Calculated properties

crystal  space group  functional  result
Na2Sn2O3  No. 199  r2SCAN+rVV10  unit-cell volume (28 atoms) 450.0 Å³; volume per atom 16.07 Å³
YSc3AlN5  No. 44  SevenNet-l3i5+D3(BJ) (machine-learned potential)  unit cell volume (Z = 2) 227.8 Å³
Y2Ni3TlGe4  No. 115  HSE06  conventional cell volume 173.0 Å³; number of atoms in the cell 10; volume per atom 17.30 Å³
Sb3AsO2S4  No. 1  r2SCAN+D4  volume of the unit cell 219.1 Å³; number of atoms in the cell 10
Fe5Co7Si8  P-1  r²SCAN  unit cell volume 211.6 Å³; number of atoms in the cell 20
CdI2-type CoBr2  -  r2SCAN+rVV10  unit-cell volume (3 atoms) 72.60 Å³
AgIn2Ge2  No. 141  GGA-PBE  unit cell volume (Z = 4) 477.7 Å³; volume per atom 23.88 Å³
Be2Zn3Se5  No. 160  rev-vdW-DF2  cell volume V (hexagonal axes, 30 atoms) 622.5 Å³
ScAl2N3  No. 36  r²SCAN  unit cell volume (Z = 4) 276.2 Å³
Zr8P3S9  No. 166  r2SCAN+rVV10  unit cell volume (hexagonal axes, 60 atoms) 1254 Å³
BaSr2Ti2O7  No. 139  r²SCAN  unit-cell volume 319.4 Å³; number of atoms in the cell 24; volume per atom 13.31 Å³
Pt2CuGa  No. 69  PET-OMat-S (machine-learned potential)  conventional cell volume 229.1 Å³; number of formula units Z 4
Cd2SeS  Cmmm  GAM  volume of the conventional unit cell 489.6 Å³; number of atoms in the cell 16
Cs2AgNbSe4  No. 70  r²SCAN  unit cell volume (Z = 8) 2315 Å³
Ga3AlP3As  No. 25  r2SCAN+D3(BJ)-ATM  unit-cell volume 165.5 Å³; number of atoms in the cell 8
Ni2Cu5Zn2  No. 8  r²SCAN  unit cell volume (18 atoms) 207.5 Å³